MgZrRhAl [F-43m, no. 216] by r²SCAN (remark: signs depend on the cell's orientation) => d14 (SHG) -93.8 pm/V
Na2O2 (sodium peroxide) [P-62m, no. 189], (10-11) face, terminated by a half layer of Na, with Na and O beneath by r²SCAN => E_surf 0.72 J/m2
SrLa2PbO6 [R-3, no. 148] by HSE => theoretical min. direct gap 4.512 eV, VRH shear modulus G 45.30 GPa, polycrystalline Young's modulus (Hill) 116.1 GPa, single-crystal elastic constant C11 192.3 GPa, single-crystal elastic constant C12 85.37 GPa, single-crystal elastic constant C13 36.68 GPa
MgTiO3(01-12) (R-3) covered by HfIr3(111) (Pm-3m) by r2SCAN+rVV10 => smallest cross-interface atomic separation 2.01 Å, interface dipole barrier 0.812 eV
Bi2B8O15 [P-1], (101) surface, ending in B over half a plane of O, half a plane of B, half a plane of O, O and O by r²SCAN => outward relaxation of surface B atoms relative to the slab center -0.53 Å
SrCo12B6 [R-3m, no. 166] by r²SCAN => magnitude of e²qQ/h at the B site 0.681 MHz, highest-frequency B NQR line 0.355 MHz
Rb2MgH4 [I4/mmm, no. 139] by DD-RSH-CAM => theoretical min. direct gap 6.060 eV
NaTlCeCl6 [P-31c, no. 163] by r2SCAN+rVV10 => energy separation between the two highest valence bands 0.34 eV
ZnTe0.4375S0.5625/ZnSe0.8125S0.1875 heterostructure, strained to GaAs (001) by HSE06+SOC => conduction-band offset (ZnSe0.8125S0.1875 minus ZnTe0.4375S0.5625) -0.308 eV, valence-band offset (ZnTe0.4375S0.5625 minus ZnSe0.8125S0.1875) 0.507 eV, theoretical band gap E_g of ZnTe0.4375S0.5625 2.200 eV, theoretical band gap E_g of ZnSe0.8125S0.1875 2.399 eV
Zr3TiAu4 [P4mm] by r²SCAN => Zr 4d projected DOS at the Fermi level (states/eV per Zr atom) 0.58, Ti 3d projected DOS at the Fermi level (states/eV per Ti atom) 0.96, Au 5d projected DOS at the Fermi level (states/eV per Au atom) 0.048
Ba3Au4Bi2 [C2/m, no. 12] by r2SCAN+rVV10 => lightness in the CIE L*a*b* color space 76, a* value -7, color parameter b* 10, CIELAB chroma 12
BaAu2Al [Pnma], (101) surface, ending in Ba over Au by r²SCAN => outward relaxation of surface Ba atoms relative to the slab center -0.20 Å